Ti4WRu3 (I4/mmm) by SCAN → unit-cell volume (16 atoms) 234.1 Å³
YZrN2 (R-3m) by r2SCAN → unit-cell volume (hexagonal axes, 12 atoms) 157.8 Å³
Cd3SiP2S2 (P-4m2) by r2SCAN → unit-cell volume (Z = 1) 185.4 Å³, volume per atom 23.18 Å³
Pt3Pd5Ge8 (Pm) by PBE → unit-cell volume 267.6 Å³, number of atoms in the cell 16
HfGeVO6 (P2/c) by r2SCAN+U → unit-cell volume 359.6 Å³, number of atoms in the cell 36, volume per atom 9.990 Å³
PdAu3 (C2/m) by PBE → unit-cell volume 275.8 Å³, number of atoms in the cell 16
Cs3Sr (Pm-3m) by optB88-vdW → unit-cell volume 368.5 Å³, number of atoms in the cell 4
Ca2Zr3O8 (C2/m) by r2SCAN → unit-cell volume (Z = 2) 372.1 Å³, volume per atom 14.31 Å³
Pt7AlGe2 (I4/mmm) by MACE-MPA-0 (machine-learned potential) → unit-cell volume (Z = 2) 322.6 Å³
Cu2PtAl3 (Cmmm) by PET-OMat-S (machine-learned potential) → unit-cell volume 166.9 Å³, number of atoms in the cell 12
LaAcAl2O6 (P4/mmm) by r2SCAN → unit-cell volume 112.0 Å³, number of formula units Z 1
ScCu2GaO4 (P312) by PBEsol → unit-cell volume (24 atoms) 283.0 Å³
Na2LiGaI4 (I4/mmm) by PET-OMat-S (machine-learned potential) → unit-cell volume 540.0 Å³, number of formula units Z 2
SrSc2O4 (Fd-3m) by MACE-MPA-0 (machine-learned potential) → unit-cell volume 807.7 Å³, number of atoms in the cell 56
Cs2HgGeSe4 (I-42m) by HSE12 → unit-cell volume 536.5 Å³, number of formula units Z 2, volume per atom 33.53 Å³
Co5IrNi2Si4 (I-42m) by r2SCAN → unit-cell volume (Z = 2) 295.8 Å³, volume per atom 12.33 Å³